Simulation summary

Q: What does PBEsol give for NdTaO4 (P21) (remark: 4f moments left out)?
A: The net magnetic moment μ is 0.00 μB per atom.

Q: What does r2SCAN+U give for monoclinic Li3CrF6 (C2/m)?
A: The net magnetic moment μ is 0.30 μB per atom.

Q: What does r2SCAN+rVV10 give for orthorhombic Rb2Sn2O3 (Pmmn)?
A: The net magnetic moment μ is 0.00 μB per atom.

Task: estimate the r2SCAN result for tetragonal IrBe2 (I4/mmm).
Answer: net magnetic moment μ 0.00 μB per atom

Task: estimate the r2SCAN result for antiperovskite Ca3PbO (Pm-3m).
Answer: net magnetic moment μ 0.00 μB per atom

Task: estimate the r2SCAN result for hexagonal Cs4Cd3 (P6_3/m).
Answer: net magnetic moment μ 0.00 μB per atom

Q: What does PBEsol give for Sr2AuH6 (I4/mmm)?
A: The net magnetic moment μ is 0.00 μB per atom.

Q: What does r2SCAN+rVV10 give for orthorhombic Na2Ga2SiS6 (Fdd2)?
A: The net magnetic moment μ is 0.00 μB per atom.